First-principles data

Within r2SCAN, Cs₄Mg₃Cl₁₀ (Cmce, no. 64) is found to have a unit cell volume of 2055 Å³ and a number of formula units Z of 4. Within r2SCAN+U, Ni₁₁O₁₈ (C2/m, no. 12) is found to have a volume of the conventional unit cell of 594.5 Å³ and a number of formula units Z of 2. Within r2SCAN+rVV10, GaSiI₃ (P2₁/m, no. 11) is found to have a conventional cell volume (Z = 4) of 714.6 Å³. Within r2SCAN+rVV10, KNaCl₂ (R-3m, no. 166) is found to have a unit cell volume (hexagonal axes) of 308.3 Å³ and a number of formula units Z of 3.